Computed values

| compound | space group | functional | remark | bulk over shear modulus | longitudinal sound speed [km/s] | transverse sound speed [km/s] | mean sound speed [km/s] | Debye temperature [K] | minimum lattice thermal conductivity [W/(m K)] |
|---|---|---|---|---|---|---|---|---|---|
| Hf2Ti3TaN6 | C2/m | r2SCAN | metallic, and in good metals electrons carry most of the heat | 1.70 | 7.08 | 4.06 | 4.51 | 615 | 1.8 |
| Cu2Fe2Ge4O13 | P2_1/m | r2SCAN+U | - | 2.04 | 5.71 | 3.11 | 3.47 | 451 | 1.3 |